Calculated properties

GGA-PBE predicts that InGaZnO4 (#160) has a conventional cell volume (hexagonal axes, 21 atoms) of 255.8 Å³ and a volume per atom of 12.18 Å³.
HSEsol predicts that Aurivillius-phase BaBi2Nb2O9 has a conventional cell volume of 370.4 Å³ and a number of atoms in the cell of 28.